With DFT-r2SCAN, we obtain for Ca4SSe3 (space group P4/mmm) a lowest q = 0 optical phonon frequency ν_opt (minus sign if imaginary) of 67.33 cm⁻¹, an orientation-averaged linear thermal expansion coefficient α_L(300 K) of 13.92 ppm/°C, an in-plane (⊥ c) coefficient of linear thermal expansion at 300 K of 14.70 ppm/°C, an α_c at 300 K of 12.36 ppm/°C, a Grüneisen parameter at 300 K of 1.464 and a heat capacity C_p at 300 K of 192.24 J/(mol K).
With DFT-r2SCAN, we obtain for Sc3InAl2N6 (space group P-3m1) a lowest q = 0 optical phonon frequency ν_opt (minus sign if imaginary) of 93.52 cm⁻¹, an orientation-averaged linear thermal expansion coefficient α_L(300 K) of 8.502 ppm/°C, a Grüneisen parameter at 300 K of 1.950, a heat capacity C_p at 300 K of 227.5 J/(mol K) and a S at 298.15 K of 200.0 J/(mol K).
With DFT-PBEsol, we obtain for TaCuGa2 (space group P4/mmm) a lowest q = 0 optical phonon frequency ν_opt (minus sign if imaginary) of 111.6 cm⁻¹, an orientation-averaged linear thermal expansion coefficient α_L(300 K) of 11.06 ppm/°C, a Grüneisen parameter at 300 K of 1.934, a heat capacity C_p at 300 K of 97.40 J/(mol K) and a S at 298.15 K of 138.48 J/(mol K).
Calculations on PdBi2 (space group Pa-3) with DFT-PBEsol yield a lowest q = 0 optical phonon frequency ν_opt (minus sign if imaginary) of 31.38 cm⁻¹, an orientation-averaged linear thermal expansion coefficient α_L(300 K) of 11.96 ppm/°C, a Grüneisen parameter at 300 K of 1.874, a heat capacity C_p at 300 K of 75.63 J/(mol K) and a S at 298.15 K of 143.79 J/(mol K).
With DFT-PBEsol, we obtain for Au3In (space group Pm-3m) a lowest q = 0 optical phonon frequency ν_opt (minus sign if imaginary) of 54.86 cm⁻¹, an orientation-averaged linear thermal expansion coefficient α_L(300 K) of 22.83 ppm/°C, a Grüneisen parameter at 300 K of 4.229, a heat capacity C_p at 300 K of 107.84 J/(mol K) and a S at 298.15 K of 210.20 J/(mol K).
In experiments on BaSi2 (Pnma), the linear thermal expansion coefficient is 8.2 10⁻⁶/K (293 to 923 K). Calculations on trigonal barium disilicide (BaSi2) (space group P-3m1) with PET-OMAD-S (machine-learned potential) yield a lowest q = 0 optical phonon frequency ν_opt (minus sign if imaginary) of 140.1 cm⁻¹, an orientation-averaged linear thermal expansion coefficient α_L(300 K) of 10.41 ppm/°C, an in-plane (⊥ c) coefficient of linear thermal expansion at 300 K of 11.69 ppm/°C, an α_c at 300 K of 7.867 ppm/°C, a Grüneisen parameter at 300 K of 1.025 and a heat capacity C_p at 300 K of 69.00 J/(mol K).
Calculations on Ba3PCl3 (space group Pm-3m) with DFT-r2SCAN yield a lowest q = 0 optical phonon frequency ν_opt (minus sign if imaginary) of 47.92 cm⁻¹, an orientation-averaged linear thermal expansion coefficient α_L(300 K) of 10.09 ppm/°C, a Grüneisen parameter at 300 K of 0.882, a heat capacity C_p at 300 K of 170.87 J/(mol K) and a S at 298.15 K of 309.05 J/(mol K).
Experiment gives PtSe2 (Cd(OH)2 type, P-3m1) a linear thermal expansion coefficient of 5.7 10⁻⁶/K (powder, along a, 293 to 1219 K, high-temperature X-ray diffraction). Calculations on platinum diselenide (PtSe2) (space group Fd-3m) with PET-OMAD-S (machine-learned potential) yield a lowest q = 0 optical phonon frequency ν_opt (minus sign if imaginary) of 63.15 cm⁻¹, an orientation-averaged linear thermal expansion coefficient α_L(300 K) of 6.828 ppm/°C, a Grüneisen parameter at 300 K of 0.433, a heat capacity C_p at 300 K of 70.92 J/(mol K) and a S at 298.15 K of 104.40 J/(mol K).